Simulation summary

YScZr2N4 in Imma by DFT-r2SCAN (remark: metallic, and in good metals electrons carry most of the heat) → Pugh's ratio B/G 1.38, longitudinal wave velocity 8.45 km/s, shear-wave speed cs 5.13 km/s, average speed of sound 5.67 km/s, TD 728 K, κph,min 1.9 W/(m K)
ScFeIr in Imma by DFT-r2SCAN (remark: metallic, and in good metals electrons carry most of the heat) → Pugh's ratio B/G 2.20, longitudinal wave velocity 5.15 km/s, shear-wave speed cs 2.74 km/s, average speed of sound 3.06 km/s, TD 364 K, κph,min 0.95 W/(m K)